A substitutionally disordered alloy of Ti₀.₈₇₅Ir₀.₁₂₅O₂ (space group Pbca) was studied in r2SCAN, where its average sphere-integrated spin moment magnitude per Ir atom equals 0.42 μ_B.
Within r²SCAN+U, a substitutionally disordered alloy of Zn₀.₇₅Fe₀.₂₅Cr₂O₄ (space group Fd3̄m) is found to have an average sphere-integrated spin moment magnitude per Fe atom of 3.32 μ_B and an average sphere-integrated spin moment magnitude per Cr atom of 2.43 μ_B.
A substitutionally disordered alloy of W₀.₇₅Cr₀.₂₅ (space group Im3̄m) was studied in r2SCAN, where its average sphere-integrated spin moment magnitude per Cr atom equals 1.46 μ_B and its average sphere-integrated spin moment magnitude per W atom equals 0.24 μ_B.
A random alloy of Gd1.5La0.5CuO4 (space group I4/mmm) was studied in r2SCAN, where its average sphere-integrated spin moment magnitude per Gd atom equals 6.84 μ_B and its average sphere-integrated spin moment magnitude per Cu atom equals 0.48 μ_B.
A substitutionally disordered alloy of Hf₀.₇₃₃Np₀.₂₆₇N (space group Fm3̄m) was studied in r2SCAN, where its average sphere-integrated spin moment magnitude per Np atom equals 2.63 μ_B.
Within r²SCAN+U, a substitutionally disordered alloy of Sr₃V₀.₅Mn₁.₅O₇ (space group I4/mmm) is found to have an average sphere-integrated spin moment magnitude per Mn atom of 2.69 μ_B.
A substitutionally disordered alloy of VTiO₃ (space group C2/c) was studied in r²SCAN+U, where its average sphere-integrated spin moment magnitude per V atom equals 1.90 μ_B and its average sphere-integrated spin moment magnitude per Ti atom equals 0.11 μ_B.
A substitutionally disordered alloy of LaV₀.₁₂₅Sc₀.₈₇₅O₃ (space group Pnma) was studied in r²SCAN+U, where its average sphere-integrated spin moment magnitude per V atom equals 1.52 μ_B.
Within r2SCAN, a substitutionally disordered alloy of Fe₀.₇₃₃Ni₀.₂₆₇B (space group Cmcm) is found to have an average sphere-integrated spin moment magnitude per Fe atom of 1.88 μ_B.
Within r²SCAN+rVV10, a substitutionally disordered alloy of Bi₁.₅Fe₀.₅S₃ (space group P1) (remark: The cell didn't keep the structure that is given, since its atoms moved up to 1.1 Å from their sites, so its values are those of a distorted form) is found to have an average sphere-integrated spin moment magnitude per Fe atom of 3.53 μ_B.